r2SCAN+rVV10 gives BaGaAlSe4 (P4/nbm) an average frequency weighted by the Ba partial VDOS of 80 cm⁻¹, an average frequency weighted by the Ga partial VDOS of 177 cm⁻¹, an average frequency weighted by the Al partial VDOS of 319 cm⁻¹ and an average frequency weighted by the Se partial VDOS of 141 cm⁻¹.
DFT-r2SCAN predicts that SrMoN3 (P1) has an average frequency weighted by the Sr partial VDOS of 132 cm⁻¹, an average frequency weighted by the Mo partial VDOS of 266 cm⁻¹ and an average frequency weighted by the N partial VDOS of 501 cm⁻¹.
DFT-r2SCAN predicts that BiMg2InO6 (R3) has an average frequency weighted by the Bi partial VDOS of 159 cm⁻¹, an average frequency weighted by the Mg partial VDOS of 324 cm⁻¹, an average frequency weighted by the In partial VDOS of 170 cm⁻¹ and an average frequency weighted by the O partial VDOS of 430 cm⁻¹.
r2SCAN+U predicts that CaNi2TeO6 (R3) has an average frequency weighted by the Ca partial VDOS of 242 cm⁻¹, an average frequency weighted by the Ni partial VDOS of 215 cm⁻¹, an average frequency weighted by the Te partial VDOS of 257 cm⁻¹ and an average frequency weighted by the O partial VDOS of 457 cm⁻¹.
DFT-r2SCAN predicts that Tb2Pd2Pb (P4/mbm) has an average frequency weighted by the Tb partial VDOS of 90 cm⁻¹, an average frequency weighted by the Pd partial VDOS of 101 cm⁻¹ and an average frequency weighted by the Pb partial VDOS of 69 cm⁻¹.
DFT-r2SCAN gives Sr2GeAsN (P21/m) an average frequency weighted by the Sr partial VDOS of 118 cm⁻¹, an average frequency weighted by the Ge partial VDOS of 185 cm⁻¹, an average frequency weighted by the As partial VDOS of 124 cm⁻¹ and an average frequency weighted by the N partial VDOS of 393 cm⁻¹.
DFT-r2SCAN predicts that G-phase Sc6Co16Si7 has an average frequency weighted by the Sc partial VDOS of 213 cm⁻¹, an average frequency weighted by the Co partial VDOS of 218 cm⁻¹ and an average frequency weighted by the Si partial VDOS of 312 cm⁻¹.
r2SCAN+rVV10 predicts that Ca2CdAs2 (Cmc2_1) has an average frequency weighted by the Ca partial VDOS of 166 cm⁻¹, an average frequency weighted by the Cd partial VDOS of 107 cm⁻¹ and an average frequency weighted by the As partial VDOS of 143 cm⁻¹.
r2SCAN+U gives CoPO4 (Pna2_1) an average frequency weighted by the Co partial VDOS of 246 cm⁻¹, an average frequency weighted by the P partial VDOS of 615 cm⁻¹ and an average frequency weighted by the O partial VDOS of 499 cm⁻¹.
DFT-r2SCAN predicts that hexagonal Dy(OH)3 has an average frequency weighted by the Dy partial VDOS of 134 cm⁻¹, an average frequency weighted by the O partial VDOS of 401 cm⁻¹ and an average frequency weighted by the H partial VDOS of 1614 cm⁻¹.
DFT-r2SCAN predicts that KClO4 (Pnma) has an average frequency weighted by the K partial VDOS of 110 cm⁻¹, an average frequency weighted by the Cl partial VDOS of 651 cm⁻¹ and an average frequency weighted by the O partial VDOS of 477 cm⁻¹.
r2SCAN+U+rVV10 gives C2H14CuF8N2O4V2 (P-1) an average frequency weighted by the N partial VDOS of 737 cm⁻¹, an average frequency weighted by the H partial VDOS of 1744 cm⁻¹, an average frequency weighted by the Cu partial VDOS of 205 cm⁻¹, an average frequency weighted by the V partial VDOS of 354 cm⁻¹, an average frequency weighted by the C partial VDOS of 820 cm⁻¹ and an average frequency weighted by the O partial VDOS of 435 cm⁻¹.
DFT-r2SCAN predicts that olivine-type Na2ZnCl4 has an average frequency weighted by the Na partial VDOS of 148 cm⁻¹, an average frequency weighted by the Zn partial VDOS of 151 cm⁻¹ and an average frequency weighted by the Cl partial VDOS of 156 cm⁻¹.
DFT-r2SCAN predicts that Y2TeO6 (P212121) has an average frequency weighted by the Y partial VDOS of 187 cm⁻¹, an average frequency weighted by the Te partial VDOS of 265 cm⁻¹ and an average frequency weighted by the O partial VDOS of 449 cm⁻¹.
DFT-r2SCAN predicts that KSmP2S6 (P2_1) has an average frequency weighted by the K partial VDOS of 98 cm⁻¹, an average frequency weighted by the Sm partial VDOS of 102 cm⁻¹, an average frequency weighted by the P partial VDOS of 416 cm⁻¹ and an average frequency weighted by the S partial VDOS of 240 cm⁻¹.
DFT-r2SCAN predicts that MgGaRhO4 (Imma) has an average frequency weighted by the Mg partial VDOS of 353 cm⁻¹, an average frequency weighted by the Ga partial VDOS of 244 cm⁻¹, an average frequency weighted by the Rh partial VDOS of 263 cm⁻¹ and an average frequency weighted by the O partial VDOS of 494 cm⁻¹.